Simulation summary

crystal & symmetry & method & remark & result \\
\hline
NH4AlGeO4 & #9 & r²SCAN & - & unit cell volume 440.4 Å³; number of formula units Z 4; volume per atom 10.01 Å³ \\
AuBaSi & #194 & BLYP & - & unit cell volume 177.5 Å³; number of formula units Z 2 \\
VTiO4 & #113 & SevenNet-l3i5 (machine-learned potential) & - & unit cell volume (12 atoms) 126.0 Å³; volume per atom 10.50 Å³ \\
Po2Bi2Se & #12 & r2SCAN+D3(BJ) & - & unit cell volume 340.8 Å³; number of formula units Z 2 \\
Fe3GaGeTe3 & P-3m1 & r²SCAN & - & unit cell volume 369.8 Å³; number of atoms in the cell 16 \\
Ge3Si3N8 & #166 & PBEsol & - & unit cell volume (hexagonal axes) 381.2 Å³; number of formula units Z 3 \\
InY2Ge & #38 & SevenNet-0 (machine-learned potential) & - & unit cell volume (Z = 2) 206.6 Å³ \\
RhNi3Y2 & #166 & r²SCAN & - & unit cell volume (hexagonal axes, 18 atoms) 282.6 Å³ \\
potassium hexaboride & #221 & r²SCAN & - & unit cell volume 74.62 Å³; number of formula units Z 1 \\
ZnCaF4 & #88 & r²SCAN & - & unit cell volume 303.6 Å³; number of atoms in the cell 24 \\
AgPtF4 & #12 & LDA & - & unit cell volume (12 atoms) 169.1 Å³ \\
Nb10CuRh & C2/m & r2SCAN+SOC & - & unit cell volume (24 atoms) 410.8 Å³ \\
BaSI & #12 & PET-OMat-S (machine-learned potential) & - & unit cell volume (12 atoms) 462.5 Å³ \\
Al3AuRu2 & #123 & r²SCAN & - & unit cell volume (6 atoms) 84.21 Å³; volume per atom 14.04 Å³ \\
InBiO2 & P63/mmc & PBEsol & - & unit cell volume 133.6 Å³; number of atoms in the cell 8 \\
Ca2CdZnTi4O12 & Pmmn & r2SCANh & - & unit cell volume 428.8 Å³; number of atoms in the cell 40 \\
Pt2TiCaGe & #119 & LDA & - & unit cell volume (10 atoms) 182.1 Å³ \\
ordered Sn0.5Ge1.5Pb3 & #119 & vdW-DF2 & - & unit cell volume (20 atoms) 821.4 Å³ \\
stannous chloride & #12 & rVV10 & - & unit cell volume (18 atoms) 499.1 Å³ \\
Li14MnCuO9 & P3 & PBEsol & - & unit cell volume 226.3 Å³; number of atoms in the cell 25 \\
In2ScLaN4 & #65 & WC & - & unit cell volume 221.0 Å³; number of atoms in the cell 16 \\
TaNiTe2 & #53 & r2SCAN+rVV10 & - & unit cell volume (16 atoms) 362.4 Å³; volume per atom 22.65 Å³ \\
Co3SrO4 & #123 & PBEsol & doubtful & unit cell volume 101.6 Å³; number of formula units Z 1; volume per atom 12.70 Å³ \\
ZrSn2Se6 & #148 & r2SCAN+D3(BJ) & - & unit cell volume (hexagonal axes, 27 atoms) 714.9 Å³ \\